Calculated properties

AM05 gives AlCo₃Pt₂ (P2/m) (in the FeCo₃Pt₂ lattice) a magnetic moment of 0.67 μB/atom.